Computed values

r2SCAN gives CsK(H6TeO6)(SO4) (P21/c) a volume of the conventional unit cell of 1009 Å³ and a number of atoms in the cell of 80.
PET-MAD-S 1.6 (machine-learned potential) gives Hg6S2Te3Se (P1) a volume of the conventional unit cell of 373.9 Å³ and a number of formula units Z of 1.
PBEsol gives Sb2PBi (I-42d) a volume of the conventional unit cell (16 atoms) of 410.2 Å³.
r2SCAN gives CuAt (F-43m) a volume of the conventional unit cell (8 atoms) of 243.2 Å³.
r2SCAN predicts that tr6-CaGe2 has a volume of the conventional unit cell (hexagonal axes, Z = 6) of 420.8 Å³ and a volume per atom of 23.38 Å³.
r2SCAN predicts that Sc2MoO6 (I-42m) has a volume of the conventional unit cell of 219.7 Å³ and a number of atoms in the cell of 18.
PBEsol gives La2SbSe (Imma) a volume of the conventional unit cell of 976.0 Å³ and a number of formula units Z of 8.
OFR2 gives Mg3GaN (Pm-3m) a volume of the conventional unit cell (5 atoms) of 76.07 Å³.